Calculations on CuRu2(P2O7)2 in P-1 with r2SCAN yield a bulk modulus of 77 GPa. With HSE06, we obtain for LaMg in Cmcm, no. 63 (remark: doubtful: it relaxed to a cell whose proportions differ from the given one's by over 8%) an energy of formation of 0.03 eV/atom. As measured, LaMg (ζ) has a formation enthalpy of -18 kJ/mol. Calculations on CaB2SnO6 in R-3c, no. 167 with PBEsol (remark: without LO-TO splitting) yield a top optical phonon of 1237 cm-1. With r²SCAN with HSE06 band edges, we obtain for a Rh-on-Ag antisite defect in delafossite AgRhO2 (in the growth limit that most favours this defect) (remark: further charges may be stable) a formation energy with Fermi level at valence band top (charge 0) of 1.54 eV and a formation energy with Fermi level at valence band top (charge -1) of 2.96 eV. Calculations on HfFe4Ni15 in P4/mmm, no. 123 with r²SCAN + spin-orbit coupling yield a spin magnetisation of 1.12 T. With r²SCAN shifted to the HSE06 gap, we obtain for FrF5 in C2/c, no. 15 a refractive index at 589 nm (at 12° from a) of 1.45, a refractive index at 589 nm (along b) of 1.77 and a refractive index at 589 nm (at 30° from c) of 3.48. With r2SCAN, we obtain for YMn4Al8 in I4/mmm, no. 139 a field gradient Vzz (Y) of 2.00 ×10²¹ V/m², a field gradient's asymmetry (Y) of 0.00, a field gradient Vzz (Mn) of -3.09 ×10²¹ V/m², a field gradient's asymmetry (Mn) of 0.44, a quadrupole coupling size (Mn) of 24.7 MHz and a highest NQR line (Mn) of 7.15 MHz. With r²SCAN+DMFT at 600 K with a fixed double counting, paramagnetic, we obtain for tetragonal CoS in P4/nmm (double counting: fixed, bands: r2scan, kelvin: 600) a paramagnet's gap by DMFT of 0.0 eV, a mass enhancement by DMFT of 1.39, an electronic heat capacity coefficient γ by DMFT, per formula unit of 7.5 mJ/(mol K²), a paramagnet's largest lasting local moment along one axis by DMFT of 0.24 μB and a largest instantaneous local moment along one axis by DMFT of 1.46 μB. With r²SCAN+rVV10, we obtain for Sr10As4O3 in I4/mmm, no. 139 a permittivity at 633 nm (ε1) of 3.6 and a permittivity at 633 nm (ε2) of 0.32. With r2SCAN, we obtain for PbHfGe2O7 in C2, no. 5 a nearest neighbours (Ge–O) of 1.74 Å, a nearest neighbours (Hf–O) of 2.04 Å and a nearest neighbours (Pb–O) of 2.39 Å. Calculations on Sc4NiRu3 in P4/mmm with r2SCAN yield a states at the Fermi level per eV per atom of its element (Sc 3d) of 0.35, a states at the Fermi level per eV per atom of its element (Ni 3d) of 0.22 and a states at the Fermi level per eV per atom of its element (Ru 4d) of 0.29. With r2SCAN, we obtain for holmium pentaphosphide in P2_1/m, no. 11 (T/K = 600) a frequency below which heat is carried in 100 nm grains (50%) of 66 cm-1 and a frequency below which heat is carried in 100 nm grains (90%) of 166 cm-1. With r²SCAN+U+rVV10, we obtain for TlCuCoCl4 in I-4 an energy of formation of -0.89 eV/atom. With r2SCAN, we obtain for B-type gadolinium oxide a net moment of 0.00 μB/atom. With r²SCAN + spin-orbit coupling, we obtain for Ba2LaAlS5 in Cmc2_1, no. 36 a valence spin splitting of 0.00 meV and a conduction spin splitting of 0.00 meV. Calculations on AgHg2AlTe4 in I-42m, no. 121 with r²SCAN+rVV10 shifted to the HSE06 gap yield a refractive index at 589 nm (across c) of 3.71 and a refractive index at 589 nm (along c) of 3.68.